First-principles data

We ran DFT (r2SCAN) on CeHf₃O₈ (space group P1, triclinic) and found that its elastic constant (C11) is 388 GPa, its elastic constant (C12) is 138 GPa, its elastic constant (C13) is 144 GPa, its elastic constant (C22) is 375 GPa, its elastic constant (C23) is 116 GPa and its elastic constant (C33) is 346 GPa.

We ran DFT (r2SCAN) on BaZr2S4 (space group Cmcm) and found that its nearest neighbours (Zr–S) is 2.55 Å and its nearest neighbours (Ba–S) is 3.09 Å.

We ran rev-vdW-DF2 on NdS₃ (space group Cmcm, orthorhombic) (at 1 GPa) and found that its density of states within about 0.2 eV of the Fermi level is 0.685 states/eV per atom, its spin polarisation near the Fermi level is 74.40 % and its largest spin moment on one atom is 2.802 μB.

We ran r2SCAN with HSE06 band edges on a fluorine atom occupying an oxygen lattice site in terbium orthotantalate (TbTaO₄) (space group C2/c, monoclinic) (site 8f at 0.16 0.29 0.66, in the growth that favours it most) and found that its formation energy with Fermi level in mid gap is -0.59 eV.

We ran DFT (r2SCAN) on BaAgAu10 (space group Pmmm) and found that its unscreened plasma energy of free electrons is 4.80 eV, its least unscreened plasma energy over polarisations is 4.09 eV, its plasmonic quality −ε1/ε2 at 633 nm is 0.35, its sunlight absorbed by an opaque piece is 37 %, its daylight through a 10 nm film is 34 % and its width of hyperbolic range is 0.00 eV.

When plutonium(III) oxybromide (PuOBr) (space group P4/nmm, tetragonal) is calculated with DFT (r2SCAN), the electron density of states mass is 7.4 m_e, the effective density of conduction states at 300 K is 5.1e+20 per cm³, the distance to the next conduction band of its spin is 0.08 eV, the hole mass is 27 m_e, the hole density of states mass is 33 m_e and the effective density of valence states at 300 K is 4.8e+21 per cm³.

When Sr₂LaFe₂O₇ (space group I4/mmm, tetragonal) is calculated with r2SCAN+U, the permittivity at 633 nm (ε1) is 3.4 and the permittivity at 633 nm (ε2) is 0.65.

When MoFeAs (space group Pnma, orthorhombic) is calculated with DFT (r2SCAN), the bulk modulus is 176 GPa.